Crystal; Symmetry; Theory; Volume of the conventional unit cell (18 atoms) [Å³]; Volume per atom [Å³]
SnNbCl7; Cm; r2SCAN+rVV10; 497.2; 27.62